Computed values

Q: What does r2SCAN shifted to the HSE06 gap give for orthorhombic Ag1 Pu1 S3 Tl1 in No. 63?
A: The refractive index at 589 nm (along a) is 2.44, the refractive index at 589 nm (along b) is 2.80 and the refractive index at 589 nm (along c) is 2.31.

Q: What does r2SCAN shifted to the HSE06 gap give for RhSbS3 in Pnma?
A: The refractive index at 589 nm (along a) is 4.73, the refractive index at 589 nm (along b) is 5.18 and the refractive index at 589 nm (along c) is 5.51.

Q: What does r2SCAN shifted to the HSE06 gap give for orthorhombic B3 F1 O10 Pb6 in No. 57?
A: The refractive index at 589 nm (along a) is 2.07, the refractive index at 589 nm (along b) is 2.16 and the refractive index at 589 nm (along c) is 2.13.

Task: estimate the r2SCAN+rVV10 shifted to the HSE06 gap result for monoclinic I6 Nb1 Rb2 in No. 12.
Answer: refractive index at 589 nm (along b) 2.52, refractive index at 589 nm (along c) 2.53 and refractive index at 589 nm (perpendicular to the bc plane) 2.96

Task: estimate the r2SCAN+rVV10 shifted to the HSE06 gap result for orthorhombic La3 P1 Se6 in No. 36.
Answer: refractive index at 589 nm (along a) 2.96, refractive index at 589 nm (along b) 2.95 and refractive index at 589 nm (along c) 2.96

Q: What does r2SCAN+rVV10 shifted to the HSE06 gap give for Y3BiSe6 in P21/m?
A: The refractive index at 589 nm (at 30° from a) is 3.34, the refractive index at 589 nm (along b) is 3.43 and the refractive index at 589 nm (at 11° from c) is 3.45.

Q: What does r2SCAN+rVV10 shifted to the HSE06 gap give for orthorhombic Ag2 As1 Cs4 P1 in No. 38?
A: The refractive index at 589 nm (along a) is 3.41, the refractive index at 589 nm (along b) is 2.60 and the refractive index at 589 nm (along c) is 3.45.

Q: What does r2SCAN shifted to the HSE06 gap give for rhombohedral B1 S2 Tl1 in No. 166?
A: The refractive index at 589 nm (across c) is 2.86 and the refractive index at 589 nm (along c) is 2.74.

Task: estimate the r2SCAN+rVV10 shifted to the HSE06 gap result for tetragonal P2 Se6 Zr1 in No. 84.
Answer: refractive index at 589 nm (across c) 3.14 and refractive index at 589 nm (along c) 3.62

Task: estimate the r2SCAN shifted to the HSE06 gap result for Tutton salt Tl2Mg(SO4)2·6H2O.
Answer: refractive index at 589 nm (at 51° from c) 1.63, refractive index at 589 nm (along b) 1.64 and refractive index at 589 nm (at 35° from a) 1.65
When it is measured, the refractive index is 1.566 (at 589 nm, least principal value).

Task: estimate the r2SCAN+rVV10 shifted to the HSE06 gap result for C16H8F4I2N2O2 in P-1.
Answer: refractive index at 589 nm (at 39° from a) 1.57, refractive index at 589 nm (at 13° from c) 1.93 and refractive index at 589 nm (at 52° from a) 2.82

Task: estimate the r2SCAN+U shifted to the HSE06 gap result for orthorhombic Co1 Cs1 F6 In1 in No. 74.
Answer: refractive index at 589 nm (along a) 1.51, refractive index at 589 nm (along b) 1.49 and refractive index at 589 nm (along c) 1.50

Q: What does r2SCAN+rVV10 shifted to the HSE06 gap give for triclinic Sm(NH2SO3)3·2H2O in No. 2?
A: The refractive index at 589 nm (at 30° from a) is 1.60, the refractive index at 589 nm (at 50° from b) is 1.62 and the refractive index at 589 nm (at 18° from c) is 1.63.

Q: What does r2SCAN shifted to the HSE06 gap+SOC give for orthorhombic Bi3 Br2 K1 O4 in No. 38?
A: The refractive index at 589 nm (along a) is 2.41, the refractive index at 589 nm (along b) is 2.42 and the refractive index at 589 nm (along c) is 2.20.

Task: estimate the r2SCAN+rVV10 shifted to the HSE06 gap result for Ba2YAg5Se6 in C2/m.
Answer: refractive index at 589 nm (at 25° from a) 2.94, refractive index at 589 nm (along b) 2.96 and refractive index at 589 nm (at 29° from c) 3.01

Task: estimate the r2SCAN+U shifted to the HSE06 gap result for rhombohedral Co2 O6 Sb1 Sc1 in No. 146.
Answer: refractive index at 589 nm (across c) 2.08 and refractive index at 589 nm (along c) 2.03

Q: What does r2SCAN+rVV10 shifted to the HSE06 gap give for rhombohedral Ba3 Ce1 S6 Zr1 in No. 167?
A: The refractive index at 589 nm (across c) is 2.32 and the refractive index at 589 nm (along c) is 1.54.

Q: What does r2SCAN+rVV10 shifted to the HSE06 gap give for rhombohedral As1 Cl6 Na2 Tl1 in No. 146?
A: The refractive index at 589 nm (across c) is 2.06 and the refractive index at 589 nm (along c) is 2.07.

Task: estimate the r2SCAN+rVV10 shifted to the HSE06 gap result for monoclinic C15H22O in No. 4.
Answer: refractive index at 589 nm (along b) 1.63, refractive index at 589 nm (at 26° from a) 1.65 and refractive index at 589 nm (at 19° from c) 1.77

Task: estimate the r2SCAN shifted to the HSE06 gap result for Be2ZnH6 in Ibam.
Answer: refractive index at 589 nm (along a) 1.81, refractive index at 589 nm (along b) 1.84 and refractive index at 589 nm (along c) 1.84

Task: estimate the r2SCAN+rVV10 shifted to the HSE06 gap result for monoclinic C22H14Cl2F4N6O2Zn in No. 5.
Answer: refractive index at 589 nm (at 11° from c) 1.75, refractive index at 589 nm (along b) 1.87 and refractive index at 589 nm (at 20° from a) 2.00

Task: estimate the r2SCAN shifted to the HSE06 gap result for rhombohedral Al1 In1 O6 Zn3 in No. 160.
Answer: refractive index at 589 nm (across c) 1.92 and refractive index at 589 nm (along c) 1.91

Task: estimate the r2SCAN shifted to the HSE06 gap result for orthorhombic Al2 Pb1 S4 in No. 66.
Answer: refractive index at 589 nm (along a) 2.48, refractive index at 589 nm (along b) 2.61 and refractive index at 589 nm (along c) 2.59

Task: estimate the r2SCAN+U+rVV10 shifted to the HSE06 gap result for LiWCl6 in P1.
Answer: refractive index at 589 nm (at 26° from c) 2.28, refractive index at 589 nm (at 47° from a) 2.35 and refractive index at 589 nm (at 42° from b) 2.43

Q: What does r2SCAN shifted to the HSE06 gap give for tetragonal Cr2 Li1 O8 Pa1 in No. 119?
A: The refractive index at 589 nm (across c) is 2.41 and the refractive index at 589 nm (along c) is 2.42.

Q: What does r2SCAN+rVV10 shifted to the HSE06 gap give for monoclinic Ce1 Rb2 S4 Sn1 in No. 10?
A: The refractive index at 589 nm (along a) is 1.67, the refractive index at 589 nm (perpendicular to the ab plane) is 2.41 and the refractive index at 589 nm (along b) is 2.42.

Q: What does r2SCAN+rVV10 shifted to the HSE06 gap give for tetragonal Ba1 Pa1 Rb1 Se4 in No. 107?
A: The refractive index at 589 nm (across c) is 2.83 and the refractive index at 589 nm (along c) is 2.74.

Q: What does r2SCAN+rVV10 shifted to the HSE06 gap give for monoclinic C22H27Cl2NSn in No. 5?
A: The refractive index at 589 nm (at 19° from c) is 1.78, the refractive index at 589 nm (at 60° from a) is 1.80 and the refractive index at 589 nm (along b) is 1.80.

Q: What does r2SCAN+rVV10 shifted to the HSE06 gap give for rhombohedral As1 Cd4 K1 P2 in No. 166?
A: The refractive index at 589 nm (across c) is 4.66 and the refractive index at 589 nm (along c) is 4.18.

Task: estimate the r2SCAN shifted to the HSE06 gap result for orthorhombic La1 O4 Sc1 Sr1 in No. 36.
Answer: refractive index at 589 nm (along a) 1.98, refractive index at 589 nm (along b) 2.03 and refractive index at 589 nm (along c) 2.02

Task: estimate the r2SCAN+rVV10 shifted to the HSE06 gap result for orthorhombic K2 Se3 Zr1 in No. 63.
Answer: refractive index at 589 nm (along a) 2.30, refractive index at 589 nm (along b) 2.39 and refractive index at 589 nm (along c) 3.20

Task: estimate the r2SCAN shifted to the HSE06 gap result for Cs2AgPtO4 in Amm2.
Answer: refractive index at 589 nm (along a) 5.13, refractive index at 589 nm (along b) 1.71 and refractive index at 589 nm (along c) 2.59